Computed values

Formula & Space group & System & Theory & Electronic heat capacity coefficient γ [mJ/(mol K²)] \\
\hline
oP10-chromium tetraboride (CrB4) & - & - & PBEsol+DMFT & 1.285 \\
ZrNiGe (10$\bar{1}$0) surface & P6$_{3}$mc, #186 & film 3.5 angstroms in thickness & PBEsol+DMFT & 17.418 \\
ZrFe$_{4}$Au & F$\bar{4}$3m, #216 & ε$_{biax}$ = -1% in the (001) plane & PBEsol+DMFT & 184.50 \\
Gd$_{2}$Rh$_{3}$Al & R$\bar{3}$m, #166 & - & PBEsol+DMFT & 5.886 \\
CoNi5 & Cmmm & - & PBEsol+DMFT & 142.32 \\
Ca2Co3Zn & R-3m & - & PBEsol+DMFT & 86.28 \\
V5Te2 & I4/mmm & on the lattice of Ta5Te2 & PBEsol+DMFT & 33.607 \\
Y$_{2}$Mn$_{2}$Ga$_{2}$Si & C2/m, #12 & - & PBEsol+DMFT & 15.183 \\
NbTaGe$_{2}$Sb$_{2}$ & P4mm, #99 & - & PBEsol+DMFT & 4.374 \\
VW3 & Immm & - & PBEsol+DMFT & 4.096 \\
Ni$_{7}$Si & Fm$\bar{3}$m, #225 & under uniaxial strain of +1.2% in the [111] direction & PBEsol+DMFT & 67.584 \\
NbTeSe4 & C2/c & - & PBEsol+DMFT & 12.222 \\
ZrMo$_{2}$C$_{2}$ & Immm, #71 & - & PBEsol+DMFT & 7.095 \\
Y$_{3}$Co$_{2}$Sn$_{3}$ & C2/m, #12 & - & PBEsol+DMFT & 15.552 \\
Ba$_{2}$CoAuN & P4/mmm, #123 & P = 1.5 GPa & PBEsol+DMFT & 20.725 \\
Co2Ni8Zn & C2/m & - & PBEsol+DMFT & 196.2 \\